First-principles data

1. Y2AgZn4Ga3 (space group P-4m2): DFT-r2SCAN lightness (L*) 76, colour parameter a* 0.00, CIE b* 0.00, colour coordinate C* (CIELAB) 0.00
2. LaNiPdAl (space group R3m): DFT-r2SCAN lightness (L*) 81, colour parameter a* -1, CIE b* 4, colour coordinate C* (CIELAB) 4
3. Y3MgCu3 (space group Cmcm): DFT-r2SCAN lightness (L*) 85, colour parameter a* -2, CIE b* 17, colour coordinate C* (CIELAB) 17
4. SrLa2Ga6 (space group P6/mmm): DFT-r2SCAN lightness (L*) 70, colour parameter a* 2, CIE b* -4, colour coordinate C* (CIELAB) 5
5. CrFe4Co (space group P4/mmm): DFT-r2SCAN lightness (L*) 78, colour parameter a* 3, CIE b* -3, colour coordinate C* (CIELAB) 4
6. Cu5Zn4 (space group I4/mmm): DFT-r2SCAN lightness (L*) 84, colour parameter a* 20, CIE b* 10, colour coordinate C* (CIELAB) 22
7. BiAs (space group R3m): r2SCAN+rVV10 lightness (L*) 88, colour parameter a* -2, CIE b* -4, colour coordinate C* (CIELAB) 4
8. CaZnAl (space group Imm2): DFT-r2SCAN lightness (L*) 83, colour parameter a* 0.00, CIE b* 4, colour coordinate C* (CIELAB) 4